crystal; symmetry; functional; result
ScPSe2S2; P-1; r2SCAN+rVV10; "elastic stiffness constant C45 0.7 GPa; elastic stiffness constant C46 -1.4 GPa; elastic stiffness constant C56 3.0 GPa"
C14H18Cl4MoN2; C2/m; r2SCAN+rVV10; "elastic stiffness constant C44 3.7 GPa; elastic stiffness constant C55 13.5 GPa; elastic stiffness constant C66 5.4 GPa; elastic stiffness constant C15 3.0 GPa; elastic stiffness constant C25 2.8 GPa; elastic stiffness constant C35 -0.4 GPa"
HoLiP4O12; C2/c; r²SCAN; "elastic stiffness constant C11 136 GPa; elastic stiffness constant C12 12.0 GPa; elastic stiffness constant C13 39.0 GPa; elastic stiffness constant C22 143 GPa; elastic stiffness constant C23 35.8 GPa; elastic stiffness constant C33 115 GPa"
Ga2ZnSe2S2; P1; r²SCAN; "elastic stiffness constant C45 -0.2 GPa; elastic stiffness constant C46 0.6 GPa; elastic stiffness constant C56 0.1 GPa"
Au6ZrY; Pmm2; r²SCAN; "elastic stiffness constant C11 213 GPa; elastic stiffness constant C12 96.1 GPa; elastic stiffness constant C13 98.9 GPa; elastic stiffness constant C22 161 GPa; elastic stiffness constant C23 117 GPa; elastic stiffness constant C33 219 GPa"
Mo2GaC MAX phase; P63/mmc; r²SCAN; "elastic stiffness constant C11 312 GPa; elastic stiffness constant C12 104 GPa; elastic stiffness constant C13 177 GPa; elastic stiffness constant C33 312 GPa; elastic stiffness constant C44 137 GPa"
MoTl2LiF6; Fm-3m; r2SCAN+U; "elastic stiffness constant C11 66.3 GPa; elastic stiffness constant C12 45.1 GPa; elastic stiffness constant C44 26.0 GPa"
IrCoSc2; P4/mmm; r²SCAN; "elastic stiffness constant C11 237 GPa; elastic stiffness constant C12 89.2 GPa; elastic stiffness constant C13 88.3 GPa; elastic stiffness constant C33 252 GPa; elastic stiffness constant C44 77.7 GPa; elastic stiffness constant C66 67.8 GPa"